## rock-salt thorium monoselenide
r²SCAN+rVV10 results
Th–Se nearest-neighbor distance: 2.96 Å

## B6 Ba2 Ca1 O12 (space group R3̄c, No. 167)
r²SCAN shifted to the HSE06 gap results
refractive index perpendicular to the c axis at 589 nm: 1.69
index of refraction for c-polarized light (589 nm): 1.60

## Al1 H8 La1 Li2 (space group P1̄, No. 2)
r2SCAN results
E(VB) − E(VB−1): 0.43 eV

## Li2 N6 Nb1 Ti3 (space group C2/m, No. 12)
r²SCAN, with independent particles results
imaginary refractive index k of the film at 193 nm: 2.05
n_film(193 nm): 2.33
absorber thickness for OD = 3 at λ = 193 nm: 51 nm

## Ag1 C2 O2 (space group P2₁/c, No. 14)
HSE06 results
calculated energy band gap: 2.78 eV

## ilmenite cobalt metatitanate
r2SCAN results
wavenumber of the lowest-lying optical phonon at the Brillouin zone centre (negative if imaginary): 167.8 cm^-1

## C11H15Cl2NO6 (space group P-1)
r²SCAN+rVV10 results
H–O nearest-neighbor distance: 0.98 Å
H–N nearest-neighbor distance: 1.03 Å
C–H nearest-neighbor distance: 1.09 Å
C–O nearest-neighbor distance: 1.23 Å
distance between nearest carbon atoms: 1.37 Å
C–Cl nearest-neighbor distance: 1.73 Å

## K2FeSe2 (space group Ibam)
LDA results
maximum atom-resolved spin moment: 3.167 μB

## Br3 Cl1 Cu1 Rb2 (space group Immm, No. 71)
r²SCAN+U+rVV10 results
Fermi-level DOS projected onto Cu 3d orbitals (per eV per Cu atom): 0.38
Fermi-level DOS projected onto Br 4p orbitals (per eV per Br atom): 0.13
Fermi-level DOS projected onto Cl 3p orbitals (per eV per Cl atom): 0.20

## AgMnInCl6 (space group P42nm)
r²SCAN+U results
energy above hull (E_hull): 30 meV/atom
density: 3.70 g/cm^3

## F3 Fr1 (space group P2₁2₁2₁, No. 19)
r2SCAN results
me* along a: 10 m0
me* along b: 28 m0

## KNO₂ (potassium nitrite) (space group Cm, No. 8)
r2SCAN results
N–O nearest-neighbor distance: 1.26 Å
K–O nearest-neighbor distance: 2.74 Å

## Ge(Se₁₋ₓSₓ)₂ (x = 0.625) (space group I4̄2d, No. 122), random solid solution
r²SCAN+rVV10 results
average volume per atom: 24.8 Å^3/atom

## As2 Ba5 O2 (space group Ima2, No. 46), n-type conduction
r²SCAN + spin-orbit coupling results
300 K Seebeck coefficient when doped to 1e+18 carriers per cubic centimeter: -361 uV/K
300 K Seebeck coefficient when doped to 1e+19 carriers per cubic centimeter: -178 uV/K
300 K Seebeck coefficient when doped to 1e+20 carriers per cubic centimeter: -70 uV/K
300 K Seebeck coefficient when doped to 1e+21 carriers per cubic centimeter: -32 uV/K

## RuZn₃ on top of O-terminated diamond(001)
r²SCAN with HSE06 band edges results
remark: this method failed its lab check
n-SBH: 3.44 eV
p-SBH: 1.85 eV

## Cu1 Hf1 Ti1 (space group I4mm, No. 107)
PBEsol results
wavenumber of the lowest-lying optical phonon at the Brillouin zone centre (negative if imaginary): 139.5 cm^-1